[r²SCAN] Y2RhIrGa4 (Amm2): formation energy = -0.84 eV/atom
[r²SCAN] intermetallic CuAu₅Zn₈ (No. 82): resistivity times mean free path along worst axis = 14.9 ×10⁻¹⁶ Ω m²
[PBEsol+DMFT] Nb3NiS6 (P6322), Mn substituting for Ni, 1 in 4: largest lasting moment of a d shell in the paramagnet = 4.215 μB, largest instantaneous moment of a d shell = 4.284 μB
[a dielectric-dependent hybrid + SOC] NaSbO3/PbTi0.75Ge0.25O3 on CaTi0.75Ge0.25O3(001) (remark: this method failed a lab check: barrier for electrons): electron barrier from the first layer into the second = 0.698 eV
[r²SCAN] Mg2HgZnS4 (P3m1): lowest optical phonon at the zone centre (negative if imaginary) = 28.56 cm⁻¹, mean electronic relative permittivity = 5.056, long-wavelength refractive index (mean over directions) = 2.248
[HSE] strontium neptunium nitride SrNpN₃ (No. 12): computed least direct gap = 1.19 eV, computed band gap with spin-orbit coupling = 0.70 eV, computed least direct gap with spin-orbit coupling = 0.70 eV
[r2SCAN+rVV10] K₂GeBr₄ (No. 43): energy above hull = 41 meV/atom, cohesive energy = 3.05 eV/atom, density = 3.32 g/cm³
[r²SCAN] HfZrTi (P63/mmc): reflectance (450 nm) = 56 %, reflectance (550 nm) = 59 %, reflectance (633 nm) = 57 %, reflectance (650 nm) = 57 %
[r²SCAN] intermetallic V₃Mo₂Pd (No. 123): field gradient Vzz (Mo) = 3.50 ×10²¹ V/m², field gradient's asymmetry (Mo) = 0.00, quadrupole coupling size (Mo) = 1.86 MHz, highest NQR line (Mo) = 0.559 MHz, field gradient Vzz (Pd) = -4.20 ×10²¹ V/m², field gradient's asymmetry (Pd) = 0.00
[r2SCAN+rVV10] L12 Ni₃Si (111)/trigonal PtSe₂ (0001) interface: work of separation = 1.44 J/m², shortest distance across = 2.34 Å, contact potential = 0.19 eV
[HSE06+BSE] BeCN₂ (No. 122), -0.75% biaxial strain in the (001) plane: binding energy of the lowest direct exciton = 1.037 eV, energy of the lowest bright exciton = 5.022 eV, refractive index at 589 nm with excitons = 1.989
[LDA] GdC2 (I4/mmm): spin moment of Gd = 6.78 μB
[r²SCAN] RbCuUS3 (Cmcm), (001) surface, ending in half a plane of RbCuS over S: outer atoms move out from slab middle (Rb) = -0.38 Å, outer atoms move out from slab middle (S) = -0.04 Å, outer atoms move out from slab middle (Cu) = -0.31 Å
[HISS] zinc chromium fluoride ZnCrF₆ (No. 148), +2.4% uniaxial strain along [0001] (remark: without LO-TO splitting): highest zone-center phonon frequency = 689 cm-1
[r²SCAN] magnesium zirconium carbide MgZr₂C (No. 194): quadrupole coupling size (Zr) = 22.9 MHz, highest NQR line (Zr) = 6.87 MHz, field gradient Vzz (C) = 0.18 ×10²¹ V/m², field gradient's asymmetry (C) = 0.00
[r²SCAN] intermetallic Pt₉Zn₂Ga (No. 123): field gradient Vzz (Zn) = 0.13 ×10²¹ V/m², field gradient's asymmetry (Zn) = 0.00, quadrupole coupling size (Zn) = 0.380 MHz, highest NQR line (Zn) = 0.114 MHz, field gradient Vzz (Ga) = -0.19 ×10²¹ V/m², field gradient's asymmetry (Ga) = 0.00
[r²SCAN] intermetallic Ta₃Ru₂Rh (No. 123), ruthenium-99 Mössbauer spectra: isomer shift against Ru metal (Ru) = 0.04 mm/s, quadrupole coupling (Ru) = 0.07 mm/s, field gradient Vzz (Ru) = 0.88 ×10²¹ V/m², field gradient's asymmetry (Ru) = 0.00
[r²SCAN] K2NiF4-type Ca₂GeO₄: percent change of axes for 1 percent of volume (a) = 0.38, percent change of axes for 1 percent of volume (c) = 0.25
[HSE] tantalum selenide TaSe₂ (No. 12): computed band gap = 0.57 eV; vs experiment: TaSe2 (2H, P63/mmc): band gap = 0 eV (a metal, no gap)
[r²SCAN] barium nickel scandium sulfide BaNiScS₃ (No. 63): volume = 21.1 Å³/atom
[r2SCAN+U shifted to the HSE06 gap] calcium lanthanum iron oxide CaLaFeO₄ (No. 107): refractive index at 589 nm (across c) = 2.17, refractive index at 589 nm (along c) = 2.16
[HSE] Ga₄InAgTe₄Se₄ (No. 111): volume = 29.1 Å³/atom
[r²SCAN] intermetallic In₆GaSn (No. 2): volume = 25.9 Å³/atom
[r²SCAN] Y2Rh2Ga (C2/c): states at the Fermi level per eV per atom of its element (Y 4d) = 0.45, states at the Fermi level per eV per atom of its element (Rh 4d) = 0.31, states at the Fermi level per eV per atom of its element (Ga 4s) = 0.039, states at the Fermi level per eV per atom of its element (Ga 4p) = 0.45
[r²SCAN] intermetallic TiCoRuAl (No. 216): volume = 12.9 Å³/atom
[r²SCAN] hafnium tin arsenide HfSnAs₂ (No. 187): electrons per atom (filled shells, Hf 5d) = 2.8, electrons per atom (filled shells, Sn 5s) = 1.8, band centre from the Fermi level (filled shells, Sn 5s) = -6.12 eV, electrons per atom (filled shells, Sn 5p) = 1.9, electrons per atom (filled shells, As 4s) = 1.6, band centre from the Fermi level (filled shells, As 4s) = -11.12 eV
[r²SCAN] intermetallic Mg₂RuZn (No. 44): plasma frequency = 4.59 eV, rms Fermi velocity = 5.27 ×10⁵ m/s, resistivity times mean free path = 12.7 ×10⁻¹⁶ Ω m², lowest plasma frequency = 3.75 eV, highest plasma frequency = 5.12 eV, resistivity times mean free path along best axis = 10.3 ×10⁻¹⁶ Ω m²
[r2SCAN+rVV10] Im-3m Ta(100) on R-3m AgScO2(01-12): shortest distance across = 2.04 Å, interface dipole = 1.30 eV
[r2SCAN+U] LuNi₀.₇₅Fe₀.₂₅O₃ (No. 62), randomly substituted solid solution: volume = 10.5 Å³/atom
[r2SCAN+rVV10] rhombohedral BiAlO₃ (112̄0)/cubic Si (110) interface: shortest distance across = 1.67 Å
[r²SCAN] intermetallic Sr₂IrAu₃Ga₄ (No. 115): mean Bader basin volume (Sr) = 18.2 Å³, mean Bader basin volume (Ir) = 24.6 Å³, mean Bader basin volume (Au) = 26.4 Å³, mean Bader basin volume (Ga) = 16.2 Å³
[HSE06 + SOC] lanthanum phosphide LaP₅ (No. 11), free carriers (electrons): Seebeck coefficient at 900 K (doping 1e+18 per cm³) = -132 μV/K, Seebeck coefficient at 900 K (doping 1e+19 per cm³) = -372 μV/K, Seebeck coefficient at 900 K (doping 1e+20 per cm³) = -244 μV/K, Seebeck coefficient at 900 K (doping 1e+21 per cm³) = -85 μV/K